Formula  Space group  Theory  Result
Co$_{2}$GeNi$_{2}$Si$_{3}$  Fmm2  DFT-PBEsol  volume of the conventional unit cell 366.6 Å³; number of atoms in the cell 32; volume per atom 11.45 Å³
CdCl$_{6}$Cs$_{2}$Sn  P4/mmm  MACE-MPA-0 (machine-learned potential)  volume of the conventional unit cell (10 atoms) 329.2 Å³
Ag$_{3}$Pt$_{6}$Ru  P3m1  DFT-PBEsol  volume of the conventional unit cell 152.7 Å³; number of atoms in the cell 10; volume per atom 15.27 Å³
N$_{2}$S$_{2}$SiV$_{2}$  P-6m2  r2SCAN+rVV10  volume of the conventional unit cell 80.44 Å³; number of formula units Z 1; volume per atom 11.49 Å³
Li$_{5}$NbO$_{5}$  I-4  r2SCANh  volume of the conventional unit cell 194.9 Å³; number of atoms in the cell 22; volume per atom 8.860 Å³
BiO$_{3}$Ti  Pm-3m  DFT (LDA)  volume of the conventional unit cell (Z = 1) 59.43 Å³; volume per atom 11.89 Å³
TaNi2Al  Fm-3m  DFT-PBEsol  volume of the conventional unit cell 207.5 Å³; number of atoms in the cell 16
AuIn$_{2}$Ti  P4/mmm  DFT-r2SCAN  volume of the conventional unit cell 76.53 Å³; number of formula units Z 1